Ba2SrY2Cu2PtO10 in C2/m
functional: r²SCAN+U
unit cell volume: 504.7 Å³
number of atoms in the cell: 36
volume per atom: 14.02 Å³